{"compound": "Pt3MnY2Si4", "space_group": "No. 115", "method": "r2SCAN", "number of 3p electrons per silicon atom in filled states": 3.0, "mean energy of the filled silicon 3p states measured from the Fermi level [eV]": -4.08}
{"compound": "FeZrTe", "space_group": "F-43m", "method": "HSE06 + SOC", "undoped Seebeck coefficient at 900 K in the density-of-states scattering model [uV/K]": 213}
{"compound": "post-perovskite MgGeO3", "space_group": "No. 63", "system": "Ge-on-Mg antisite defect", "method": "r²SCAN with HSE06 band edges", "remark": "further charges may be stable", "ZPL energy for hole capture by the 0 charge state [eV]": 2.89, "relaxation energy E_rel (hole capture, initial charge 0) [eV]": 1.12, "mean phonon energy of the q → q + 1 hole-capture transition with q = 0 [meV]": 70, "lower bound on the Huang–Rhys factor S for hole capture in charge state 0": 16.0, "classical barrier ΔEb for non-radiative hole capture in the 0 charge state [eV]": 0.70, "luminescence band maximum for radiative capture of a hole by the defect with charge 0 [eV]": 1.77}
{"compound": "Ti2S3", "space_group": "No. 9", "method": "r2SCAN", "mean atomic volume [Å^3/atom]": 17.5}
{"compound": "LaP5O14", "space_group": "No. 53", "method": "r2SCAN", "number of 5d electrons per lanthanum atom in filled states": 1.0, "mean energy of the filled lanthanum 5d states measured from the valence band edge [eV]": -3.54, "number of 4f electrons per lanthanum atom in filled states": 0.2, "mean energy of the filled lanthanum 4f states measured from the valence band edge [eV]": -2.29, "number of 3p electrons per phosphorus atom in filled states": 1.1, "mean energy of the filled phosphorus 3p states measured from the valence band edge [eV]": -5.88}
{"compound": "In2AgSr", "space_group": "No. 160", "method": "r2SCAN", "ħω_p (intraband, unscreened) [eV]": 4.86, "lowest unscreened intraband plasma energy over electric-field directions [eV]": 3.97, "first (lowest) plasmon energy [eV]": 9.80, "plasmonic figure of merit −ε′/ε″ at 633 nm": 0.41, "solar-weighted absorptance of an optically thick sample [%]": 41, "visible light transmittance of a 10 nm film [%]": 36}
{"compound": "C3S2Cl4", "space_group": "No. 14", "method": "r²SCAN + SOC", "magnitude of the valence-band spin splitting [meV]": 0.00, "linear-in-k valence-band spin-splitting parameter [eV Å]": 0.00, "spin splitting ΔCB [meV]": 0.00, "k-linear conduction-band spin-splitting coefficient [eV Å]": 0.00}
{"compound": "NiCa2", "space_group": "No. 62", "method": "r²SCAN+rVV10", "formation energy per atom [eV/atom]": -0.06}
{"compound": "ZnCu2I4", "space_group": "No. 121", "method": "derived from r²SCAN and from the RPA on formation and cohesion (on r²SCAN's orbitals)", "random-phase approximation energy of formation relative to the DFT value [eV/atom]": -0.10}
{"compound": "Ba2CaTeO6", "space_group": "Fm-3m", "system": "interstitial H", "method": "HSE06", "(1+/1-) CTL above the VBM [eV]": 3.87, "(1+/1-) CTL below the CBM [eV]": 1.36}
{"compound": "BiZnFr", "system": "(11-20)-cut slab, about 9 Å thick, with Sb for the outermost Bi", "method": "BEEF-vdW", "VBM depth below vacuum [eV]": 3.65}
{"compound": "CuNiSr2P2", "space_group": "No. 187", "system": "neutral P vacancy (next to 3 Cu), 24-atom cell", "method": "r²SCAN+SOC", "remark": "doubtful", "D(E) averaged from about 0.4 eV below to about 0.4 eV above EF [states/eV per atom]": 0.365}
{"compound": "Sr2NCl", "space_group": "No. 166", "method": "r2SCAN", "average QTAIM charge of Sr [e]": 1.44, "average QTAIM charge of N [e]": -2.01, "average QTAIM charge of Cl [e]": -0.87}
{"compound": "MnMgSe2", "space_group": "No. 160", "system": "at 300 K", "method": "r²SCAN+rVV10", "phonon thermal conductivity along the a axis [W/mK]": 12, "κph ∥ b [W/mK]": 12, "lattice thermal conductivity along the c axis [W/mK]": 12}
{"compound": "AlB2-type MgB2", "space_group": "No. 191", "method": "r2SCAN", "bulk resistivity × MFP, c direction [10⁻¹⁶ Ω m²]": 10.76}
{"compound": "LaAuSbBi", "space_group": "Pmm2", "system": "-2% uniaxial strain along [001]", "method": "PBEsol", "D(E) averaged from about 0.2 eV below to about 0.2 eV above EF [states/eV per atom]": 0.368, "strain energy [meV atom⁻¹]": 1.630, "uniaxial stress σ (positive in tension) [GPa]": -0.974}
{"compound": "GdYS2F2", "space_group": "P4mm", "method": "r2SCAN", "electric field gradient Vzz at Gd [×10²¹ V/m²]": 3.40, "η of the EFG at Gd": 0.01, "magnitude of the Gd quadrupole coupling constant [MHz]": 104, "highest NQR transition frequency for Gd [MHz]": 52.2, "electric field gradient Vzz at Y [×10²¹ V/m²]": 2.24, "η of the EFG at Y": 0.00}
{"compound": "ordered Hf0.75Zr0.25STe", "space_group": "No. 6", "system": "2D form, 2 layers", "method": "LDA", "D(E) averaged from about 0.2 eV below to about 0.2 eV above EF [states/eV per atom]": 0.152}
{"compound": "a-Al2O3-P2O5-SiO2 (molar ratio 50:19.5:30.5)", "method": "r²SCAN+rVV10", "remark": "a learned potential made the glass", "clamped-ion relative permittivity": 2.48, "static dielectric constant (electronic + ionic)": 6.31}
{"compound": "MgSi2", "space_group": "No. 166", "method": "LDA", "mean atomic volume [Å^3/atom]": 18.5}
{"compound": "Sr2P2O7", "space_group": "No. 12", "system": "Sn substitutional on P, 16.7% Sn", "method": "OFR2", "total spin magnetic moment of the cell [μ_B]": 1, "maximum atom-resolved spin moment [μ_B]": 0.663}
{"compound": "Ge3AsP2", "space_group": "C2/m", "method": "HSE06 + SOC", "undoped electrical conductivity over relaxation time at 600 K [×10¹⁸ per Ω m s]": 0.00024, "undoped electrical conductivity over relaxation time at 900 K [×10¹⁸ per Ω m s]": 0.015}
{"compound": "Pnma LaScO3(001) on Pnma SrZrO3(001)", "method": "r²SCAN+rVV10", "ideal work of separation [J m⁻²]": 3.29, "closest atomic contact across the interface [Å]": 2.08, "interfacial dipole energy [eV]": 0.0959}
{"compound": "Ni2Ti2GeSb", "space_group": "No. 122", "method": "r2SCAN", "magnitude of the Ni quadrupole coupling constant [MHz]": 8.08, "highest NQR transition frequency for Ni [MHz]": 4.60, "electric field gradient Vzz at Ge [×10²¹ V/m²]": -1.76, "η of the EFG at Ge": 0.00, "magnitude of the Ge quadrupole coupling constant [MHz]": 8.35, "highest NQR transition frequency for Ge [MHz]": 1.39}